DFT results

With r²SCAN, we obtain for orthorhombic Y3CO2 [Immm, #71] a bulk modulus B of 148 GPa.